Lu2Pt in Pnma / DFT-r2SCAN / reflectance at 450 nm: 45 % / reflectance at 550 nm: 50 % / reflectance at 633 nm: 49 % / reflectance at 650 nm: 48 %
Pr2Rh3Ge in R-3m / DFT-r2SCAN / reflectance at 450 nm: 54 % / reflectance at 550 nm: 56 % / reflectance at 633 nm: 59 % / reflectance at 650 nm: 59 %
Y2Rh5Zn2Ga in P4/mbm / DFT-r2SCAN / reflectance at 450 nm: 45 % / reflectance at 550 nm: 54 % / reflectance at 633 nm: 58 % / reflectance at 650 nm: 58 %
TiCuAuZn in F-43m / DFT-r2SCAN / reflectance at 450 nm: 41 % / reflectance at 550 nm: 39 % / reflectance at 633 nm: 47 % / reflectance at 650 nm: 47 %
La2PdPt3Zn4 in P-4m2 / DFT-r2SCAN / reflectance at 450 nm: 47 % / reflectance at 550 nm: 47 % / reflectance at 633 nm: 58 % / reflectance at 650 nm: 60 %
Zr3Ni2 in Immm / DFT-r2SCAN / reflectance at 450 nm: 53 % / reflectance at 550 nm: 58 % / reflectance at 633 nm: 61 % / reflectance at 650 nm: 61 %
L10 PtZn in P4/mmm / DFT-r2SCAN / reflectance at 450 nm: 52 % / reflectance at 550 nm: 57 % / reflectance at 633 nm: 60 % / reflectance at 650 nm: 60 %
MoAlSb in I4mm / DFT-r2SCAN / reflectance at 450 nm: 51 % / reflectance at 550 nm: 53 % / reflectance at 633 nm: 52 % / reflectance at 650 nm: 51 %